DFT results

RbAuH2 (rubidium gold hydride) [I4/mcm] by r2SCAN → EFG tensor eigenvalue Vzz for Rb 1.86 ×10²¹ V/m², η of the EFG at Rb 0.00, abs(CQ) for Rb 6.01 MHz, Rb NQR frequency ν_NQR (highest line) 3.01 MHz, EFG tensor eigenvalue Vzz for H 1.07 ×10²¹ V/m², η of the EFG at H 0.03
Sr5AgO6 [C2/m] by r2SCAN → EFG tensor eigenvalue Vzz for Ag -7.16 ×10²¹ V/m², η of the EFG at Ag 0.09
intermetallic VFeCo [I4mm] by r2SCAN → EFG tensor eigenvalue Vzz for V 0.43 ×10²¹ V/m², η of the EFG at V 0.00, abs(CQ) for V 0.540 MHz, V NQR frequency ν_NQR (highest line) 0.116 MHz, EFG tensor eigenvalue Vzz for Fe -1.06 ×10²¹ V/m², η of the EFG at Fe 0.00
BaNb2Xe5F22 [Fmmm] by r2SCAN → EFG tensor eigenvalue Vzz for Ba 6.38 ×10²¹ V/m², η of the EFG at Ba 0.13, abs(CQ) for Ba 36.4 MHz, Ba NQR frequency ν_NQR (highest line) 18.2 MHz, EFG tensor eigenvalue Vzz for Nb 3.28 ×10²¹ V/m², η of the EFG at Nb 0.00
YRu2Zn2C [P4/mmm] by r2SCAN → EFG tensor eigenvalue Vzz for Zn -4.60 ×10²¹ V/m², η of the EFG at Zn 0.00, abs(CQ) for Zn 13.6 MHz, Zn NQR frequency ν_NQR (highest line) 4.08 MHz, EFG tensor eigenvalue Vzz for C 3.40 ×10²¹ V/m², η of the EFG at C 0.00
Ba2LaInO5 [Cmc21] by r2SCAN → EFG tensor eigenvalue Vzz for La 19.1 ×10²¹ V/m², η of the EFG at La 0.49, abs(CQ) for La 94.9 MHz, La NQR frequency ν_NQR (highest line) 19.8 MHz, EFG tensor eigenvalue Vzz for In 4.10 ×10²¹ V/m², η of the EFG at In 0.61
C3H5CdNO2S [P2_12_12_1] by r2SCAN+rVV10 → EFG tensor eigenvalue Vzz for S 17.2 ×10²¹ V/m², η of the EFG at S 0.15, abs(CQ) for S 28.8 MHz, S NQR frequency ν_NQR (highest line) 14.5 MHz
NaNbO2F2 [P2_1/c] by r2SCAN → EFG tensor eigenvalue Vzz for Na -0.66 ×10²¹ V/m², η of the EFG at Na 0.58, abs(CQ) for Na 1.65 MHz, Na NQR frequency ν_NQR (highest line) 0.868 MHz, EFG tensor eigenvalue Vzz for Nb -4.94 ×10²¹ V/m², η of the EFG at Nb 0.76